{"formula": "Ca2MgSn", "sg": "P4/mmm", "xc": "DFT (r2SCAN)", "nearest neighbours (Ca–Mg) [Å]": 3.35, "nearest neighbours (Ca–Sn) [Å]": 3.35}
{"formula": "La8P3Se5", "sg": "R-3m", "xc": "r2SCAN+rVV10", "nearest neighbours (La–P) [Å]": 2.95, "nearest neighbours (La–Se) [Å]": 3.03}
{"formula": "BaPd2Al9", "sg": "P6/mmm", "xc": "DFT (r2SCAN)", "nearest neighbours (Pd–Al) [Å]": 2.35, "nearest neighbours (Ba–Al) [Å]": 3.59}
{"formula": "TaZr2Ge2", "sg": "P4/mbm", "xc": "DFT (r2SCAN)", "nearest neighbours (Ge–Ge) [Å]": 2.57, "nearest neighbours (Zr–Ge) [Å]": 2.71, "nearest neighbours (Ta–Ge) [Å]": 2.73}
{"formula": "aluminum nitride", "sg": "R3m", "xc": "DFT (r2SCAN)", "nearest neighbours (Al–N) [Å]": 1.89}
{"formula": "RhFeMg4La2", "sg": "Amm2", "xc": "DFT (r2SCAN)", "nearest neighbours (La–Rh) [Å]": 2.66, "nearest neighbours (Mg–Rh) [Å]": 2.76, "nearest neighbours (La–Fe) [Å]": 2.80, "nearest neighbours (Mg–Fe) [Å]": 2.82}
{"formula": "CdPt3", "sg": "Cmmm", "xc": "DFT (r2SCAN)", "nearest neighbours (Pt–Cd) [Å]": 2.81, "nearest neighbours (Pt–Pt) [Å]": 2.81}
{"formula": "Ti5Te", "sg": "P-62m", "xc": "DFT (r2SCAN)", "nearest neighbours (Ti–Ti) [Å]": 2.81, "nearest neighbours (Ti–Te) [Å]": 2.88}